Computed values

DFT-r2SCAN run on Nb2Ti7N9 (space group #166) finished: cell volume V (hexagonal axes) = 526.5 Å³, number of atoms in the cell = 54
DFT (LDA) run on CS2 (space group #64) (remark: doubtful: it relaxed to a cell whose proportions differ from the given one's by over 8%) finished: cell volume V (12 atoms) = 262.1 Å³
r²SCAN+D3(BJ) run on C3H5ClN2Se (space group P21/c) finished: cell volume V = 608.4 Å³, number of atoms in the cell = 48
DFT-r2SCAN run on Cr4MgS8 (space group #216) finished: cell volume V (Z = 4) = 978.1 Å³
r²SCAN+rVV10 run on Nb3TaLi4O12 (space group #146) finished: cell volume V (hexagonal axes) = 626.4 Å³, number of formula units Z = 3
MACE-MPA-0 (machine-learned potential) run on K2Rb2OBr2 (space group #139) finished: cell volume V (Z = 2) = 481.9 Å³
r²SCAN+rVV10 run on ScAuCl4 (space group #15) finished: cell volume V (24 atoms) = 632.6 Å³, volume per atom = 26.36 Å³
SevenNet-0 (machine-learned potential) run on NiRu2Nb (space group #123) finished: cell volume V (4 atoms) = 56.57 Å³
DFT-PBEsol run on hcp Ni (space group #194) finished: cell volume V (2 atoms) = 20.79 Å³
GFN1-xTB (tight binding) run on InGa2BP4 (space group R3m) finished: cell volume V (hexagonal axes, Z = 3) = 495.4 Å³
CHGNet 0.3.0 (machine-learned potential) run on wurtzite AlN (space group P63mc) finished: cell volume V (4 atoms) = 42.50 Å³, volume per atom = 10.62 Å³
MACE-MPA-0 (machine-learned potential) run on WVO5 (space group #107) finished: cell volume V (Z = 2) = 244.4 Å³
DFT-HSE06 run on Rb3K2AgSb2 (space group R-3m) finished: cell volume V (hexagonal axes) = 959.9 Å³, number of formula units Z = 3
DFT-PBEsol run on ordered Cd0.5Zn0.5S (space group #38) finished: cell volume V = 154.5 Å³, number of atoms in the cell = 8, volume per atom = 19.31 Å³
PBE+D3 run on TbRbSe2 (space group #166) finished: cell volume V (hexagonal axes, Z = 3) = 361.0 Å³
MACE-MPA-0 (machine-learned potential) run on Sn2HfTiO6 (space group Amm2) finished: cell volume V (20 atoms) = 283.6 Å³, volume per atom = 14.18 Å³